1. MoRu in P4/nmm: hybrid DFT (HSE06) unit cell volume 58.96 Å³, number of formula units Z 2